DFT results

orthorhombic NiSc₂Si in Amm2, #38, start: r²SCAN
functional: G₀W₀@r2SCAN
quasiparticle renormalization factor Z at E_F from G₀W₀ on top of r²SCAN: 0.66
G0W0 band narrowing at the Fermi level (r2SCAN starting point): 1 %
occupied band width W_occ (G0W0 starting from r²SCAN): 5.62 eV